First-principles data

r2SCAN+U predicts that Mn2V3O8 (C2/m) (at 300 K) has a lattice thermal conductivity κ$_L$ of an individual 100 nm crystallite along the a axis of 3.4 W m⁻¹ K⁻¹, a lattice thermal conductivity κ$_L$ of an individual 100 nm crystallite along the b axis of 3.8 W m⁻¹ K⁻¹ and a c-axis lattice thermal conductivity of a single 100 nm grain of 4.8 W m⁻¹ K⁻¹. r2SCAN gives KBO2 (R-3c) (at 300 K) a lattice thermal conductivity κ$_L$ of an individual 100 nm crystallite along the a axis of 1.1 W m⁻¹ K⁻¹ and a lattice thermal conductivity κ$_L$ of an individual 100 nm crystallite along the b axis of 1.1 W m⁻¹ K⁻¹.